Simulation summary

Mg$_2$SnSiN$_4$ (No. 7) / PET-OMat-S (machine-learned potential) / cell volume (16 atoms) 200.4 Å³
CuPt (P4/nmm) / PBEsol / unit cell volume 52.84 Å³ / number of atoms in the cell 4 / volume per atom 13.21 Å³